HSEsol predicts that Ni2VSi2 (#139) (remark: another spin order may be lower) has a M_tot of 1.07 μB per formula unit.

r2SCAN+U gives Ti14Mg5Li3Si2O32 (#1) a M_tot of 1.00 μB per formula unit.

DFT-r2SCAN predicts that Tb2Al3C3H2 (#160) (remark: 4f moments left out) has a M_tot of 0.41 μB per formula unit.

DFT-r2SCAN predicts that ZrCa2Si4O12 (#11) has a M_tot of 0.00 μB per formula unit.

r2SCAN+rVV10 predicts that BeBa5B2N6 (#123) has a M_tot of 0.00 μB per formula unit.

r2SCAN+rVV10 predicts that GaSbO4 (#65) has a M_tot of 0.00 μB per formula unit.

AM05 gives Fe2MnSi (#225) (remark: other calculations of this phase find no net moment) a M_tot of 3.00 μB per formula unit.

DFT-r2SCAN gives Mn2LuSi2 (#139) a M_tot of 0.00 μB per formula unit.

optB86b-vdW predicts that Mn4CN (#119) has a M_tot of 0.00 μB per formula unit.

rev-vdW-DF2 predicts that LiKTe (#129) has a M_tot of 0.00 μB per formula unit.

DFT-PBEsol predicts that Al6Sc7Li7 (#123) has a M_tot of 0.00 μB per formula unit.

GAM gives Au3CoNi2O6 (C2/m) (remark: not the ground state) a M_tot of 1.99 μB per formula unit.

DFT-r2SCAN gives CoNiCu (I4mm) (remark: another spin order may be lower) a M_tot of 2.42 μB per formula unit.

DFT-r2SCAN gives RhFeBaP2 (#119) a M_tot of 0.00 μB per formula unit.

DFT-r2SCAN gives IrNaO2 (#166) a M_tot of 0.00 μB per formula unit.

DFT-r2SCAN predicts that RhNaF6 (#148) has a M_tot of 2.0 μB per formula unit.

WC predicts that Mn2Co4SnPb (P4/mmm) (remark: another spin order may be lower) has a M_tot of 10.09 μB per formula unit.

PW91 gives AlCu4Co3 (#156) (remark: another spin order may be lower) a M_tot of 4.77 μB per formula unit.

DFT-PBEsol gives MnVRb2F6 (#225) a M_tot of 2.0 μB per formula unit.

r2SCAN+rVV10 predicts that scheelite-type SrMoO4 (I41/a) has a M_tot of 0.00 μB per formula unit.

r2SCAN+rVV10 gives TlF (#129) a M_tot of 0.00 μB per formula unit.

DFT-r2SCAN gives Re2O5F (Cmmm) a M_tot of 0.00 μB per formula unit.

r2SCAN+rVV10 predicts that PtOF2 (#58) has a M_tot of 0.00 μB per formula unit.

DFT-r2SCAN predicts that PuLi2SbS4 (#10) has a M_tot of 0.00 μB per formula unit.